DFT results

r2SCAN run on La₆NbNi [No. 194] finished: net magnetic moment = 0.00 μB per formula unit
PBEsol run on Cu₂ZnO₄ [No. 227] finished: net magnetic moment = 3.37 μB per formula unit
r2SCAN run on aluminium difluoride [No. 74] finished: magnetic moment = 0.00 μB/formula unit
r2SCAN+rVV10 run on LaGeBr [P4/nmm] finished: magnetic moment = 0.00 μB/formula unit
PBEsol run on HoCsSe₂ [No. 166] (remark: another spin order may be lower) finished: net magnetic moment = 3.99 μB per formula unit
optB86b-vdW run on TaBSe [R-3m] finished: total magnetic moment = 0.00 μB per formula unit
mBEEF run on Cu2Ge3O8 [C2/m] (remark: not the ground state) finished: total magnetic moment = 2.00 μB per formula unit
LDA run on Fe₄B₃ [No. 15] finished: total magnetic moment per formula unit = 6.65 μB